DFT results

According to r2SCAN, Bi4Hg3La3 in I-43d, no. 220 has a volume of the unit cell (40 atoms) of 1229 Å³.
According to BEEF-vdW, InIr2Nb2 in P4/mbm, no. 127 has a volume of the unit cell (10 atoms) of 178.5 Å³.
According to PBE+U, Cr4MnMgO8 in I-4m2, no. 119 has a unit cell volume (28 atoms) of 310.5 Å³.
At the r²SCAN-L level, KScO2 in P4/nmm shows a unit cell volume (8 atoms) of 131.9 Å³.
At the PBEsol level, ZrHfGe2O8 in P2, no. 3 shows a volume of the conventional unit cell (12 atoms) of 146.3 Å³.
At the r2SCAN level, Zr4Co7Sn4 in I-42m shows a volume of the unit cell (30 atoms) of 483.6 Å³.
At the optB86b-vdW level, hcp Zn shows a unit cell volume of 29.62 Å³ and a number of atoms in the cell of 2.
According to rVV10, Pd2LaP2 in I4/mmm, no. 139 has a volume of the unit cell of 183.4 Å³, a number of atoms in the cell of 10 and a volume per atom of 18.34 Å³.
According to GAM, Ta2TiZrGe2 in I4mm, no. 107 has a cell volume V of 214.5 Å³, a number of formula units Z of 2 and a volume per atom of 17.88 Å³.
According to PET-OMat-S (machine-learned potential), Cu2Fe4Zr3Hf in P1, no. 1 has a unit-cell volume (10 atoms) of 155.7 Å³.
According to PET-MAD-S 1.6 (machine-learned potential), Au3La in P63/mmc, no. 194 has a volume of the conventional unit cell (Z = 2) of 181.0 Å³.
According to PET-OMat-S (machine-learned potential), V3Nb5 in P4/mmm has a volume of the unit cell (Z = 1) of 132.4 Å³.
At the r²SCAN+rVV10 level, NiPt3O8 in P-3m1 shows a unit cell volume (Z = 1) of 132.3 Å³.
At the r2SCAN level, EuLa2Ga3 in P4/mmm shows a unit cell volume of 159.9 Å³ and a number of formula units Z of 1.
At the HSE06 level, LiTe2S in Cm shows a unit cell volume (8 atoms) of 209.3 Å³.
According to PET-OMat-S (machine-learned potential), Co4Ru2Ni2Si3Ge in Pm, no. 6 has a unit cell volume of 140.4 Å³, a number of formula units Z of 1 and a volume per atom of 11.70 Å³.
At the r2SCAN level, WLaN3 in P21/m, no. 11 shows a cell volume V of 168.1 Å³ and a number of atoms in the cell of 10.
According to r2SCAN, TaIrO4 in I41md, no. 109 has a unit-cell volume (24 atoms) of 272.4 Å³.
At the r2SCAN level, Bi6Rh7La4 in Im-3m, no. 229 shows a cell volume V (Z = 2) of 768.1 Å³ and a volume per atom of 22.59 Å³.
According to PBEsol, NiAs-type MgTe in P63/mmc, no. 194 has a unit-cell volume (4 atoms) of 103.1 Å³ and a volume per atom of 25.77 Å³.
At the r2SCAN level, Sc2TiSi in I-4 shows a cell volume of 633.9 Å³ and a number of atoms in the cell of 32.
At the HSE06 level, In2TlRbICl3 in Pm, no. 6 shows a unit cell volume (Z = 1) of 311.7 Å³ and a volume per atom of 38.96 Å³.
At the r²SCAN+U level, Ni3Mn2TeO8 in R-3m shows a volume of the conventional unit cell (hexagonal axes, Z = 3) of 480.1 Å³.
According to M06-SX, chalcopyrite InAuSe2 has a volume of the conventional unit cell of 441.3 Å³ and a number of atoms in the cell of 16.